With PBEsol, we obtain for Cd$_2$Cs$_3$Cl$_7$ (I4/mmm, tetragonal) a unit-cell volume of 737.7 Å³ and a number of formula units Z of 2.
Calculations on ErHBr$_2$ (P6$_3$/mmc, hexagonal) with r2SCAN+D3(BJ) yield a volume of the conventional unit cell (8 atoms) of 172.7 Å³.
Calculations on β-NaFeO2-type cadmium germanium nitride with r2SCANh yield a volume of the unit cell (16 atoms) of 208.2 Å³.
With PBEsol, we obtain for Mo$_3$CrC$_2$N$_2$ (P3m1, trigonal) a unit cell volume of 76.00 Å³, a number of formula units Z of 1 and a volume per atom of 9.499 Å³.
Calculations on Mg2SiTe4 (I-42m) with r²SCAN yield a cell volume V (14 atoms) of 486.2 Å³.
With PBE, we obtain for AlGaSb$_2$ (Cm, monoclinic) a cell volume (8 atoms) of 190.6 Å³.
Calculations on Pb$_3$Y (Pm-3m, cubic) with LDA yield a unit cell volume (Z = 1) of 106.9 Å³ and a volume per atom of 26.74 Å³.
Calculations on CaGe2 (Cmmm) with MACE-MPA-0 (machine-learned potential) (remark: doubtful: it relaxed to a cell whose proportions differ from the given one's by over 8%) yield a conventional cell volume of 143.8 Å³ and a number of atoms in the cell of 6.